BaSrAg2Te2F2 in P4mm, interstitial H, in the growth that favours it most by r2SCAN with HSE06 band edges -> formation energy with Fermi level in mid gap 2.33 eV